Computed values

* BaₓCa₁₋ₓMoO₄ (x = 0.65) (#88), substitutionally disordered alloy: HSE Ec(k ≈ (0.38, 0.36, 1)) − E_VBM 5.49 eV
* CB₄Cl₆O (#160), P = 0.5 GPa: r²SCAN+D3(BJ) (remark: doubtful) reciprocal of the direction-averaged inverse hole effective mass 5.840 m₀
* AuTiF₆ (#2): r²SCAN+U+rVV10 C44 17.1 GPa, C55 30.1 GPa, C66 15.6 GPa, C14 14.4 GPa, C15 -7.5 GPa, C16 5.0 GPa
* CaLa (#164): r²SCAN real dielectric function ε1(633 nm) -7.9, imaginary part of the dielectric constant at a wavelength of 633 nm 17
* Tm₅Pt₃ (#193): r²SCAN volume-normalised absorption cross-section of a small spherical particle in water over 400–700 nm 21 μm²/μm³, volume-normalised absorption cross-section of a small spherical particle in water over 700–1350 nm 4.8 μm²/μm³
* Zn0.3125Mg0.6875S0.625Se0.375/GaAs0.25P0.625Sb0.125 on Ge(110): HSE06 + SOC ΔEv (first layer relative to the second layer) -1.854 eV, calculated bandgap of the first layer 3.506 eV, calculated bandgap of the second layer 1.558 eV
* C6H10FNO4 (P-1): r²SCAN+rVV10 carbon 2p occupation number per atom 2.5, C 2p-band center vs. VBM (occupied states) -4.74 eV, hydrogen 1s occupation number per atom 0.6, H 1s-band center vs. VBM (occupied states) -4.98 eV, oxygen 2p occupation number per atom 4.6, O 2p-band center vs. VBM (occupied states) -3.12 eV
* Ba₂Cu₂Cd₂S₅ (#12), for T = 300 K: r²SCAN intragranular κ_lat along the a axis (grain size 100 nm) 0.84 W/m-K, b-axis lattice thermal conductivity of a single 100 nm grain 2.2 W/m-K, phonon thermal conductivity in the c direction inside one 100 nm grain 0.76 W/m-K
* TlZnRuF₆ (#74): r²SCAN thallium 6s occupation number per atom 1.9, Tl 6s-band center vs. VBM (occupied states) -4.86 eV, thallium 6p occupation number per atom 0.3, Tl 6p-band center vs. VBM (occupied states) -5.42 eV, zinc 3d occupation number per atom 9.9, Zn 3d-band center vs. VBM (occupied states) -5.47 eV
* MgTe(101̄0) (P6₃mc) on top of SnO₂(100) (P4₂/mnm): r²SCAN+rVV10 work of separation W_sep 0.856 J m-2, shortest nearest-neighbor distance across the interface 1.97 Å, interfacial dipole shift -0.159 eV
* Y₆CuTe₅ (#12): r²SCAN+rVV10 shear modulus μ 36.3 GPa, tensile modulus 90.4 GPa, Poisson's coefficient ν 0.24, calculated density 6.01 g/cm^3, inverse volume compressibility 58.9 GPa, universal anisotropy index (5G_V/GR + KV/KR − 6) 0.81
* Ni2Ge (P-62m): PET-OMat-S (machine-learned potential) E_f -0.30 eV per atom; vs measured: Ni2Ge (Pnma): formation enthalpy -111 kJ/mol